Computed values

Hf2TlC in P63/mmc by PBEsol -> cell volume V (Z = 2) 139.1 Å³
GdRu₂Al₁₀ intermetallic in Cmcm by r²SCAN -> volume of the unit cell 839.3 Å³, number of formula units Z 4
BaPt intermetallic in P6₃/mmc by r2SCAN+rVV10 -> conventional cell volume 119.5 Å³, number of formula units Z 2, volume per atom 29.87 Å³
BaCo₄Pt₂ intermetallic in P4₂/mnm by r²SCAN -> unit cell volume (14 atoms) 239.5 Å³
hafnium oxide HfO₂ in Pmn2₁ by PET-OMAD-S+D3(BJ) (machine-learned potential) -> unit-cell volume (6 atoms) 64.72 Å³
vanadium selenide V₅Se₄ in C2/m by r²SCAN -> volume of the conventional unit cell 330.8 Å³, number of formula units Z 2
Ta₄AlPb intermetallic in I422 by HSE06 -> volume of the conventional unit cell 223.2 Å³, number of formula units Z 2
AuCu₃ intermetallic in P6₃/mmc by HSEsol -> cell volume 103.3 Å³, number of atoms in the cell 8, volume per atom 12.91 Å³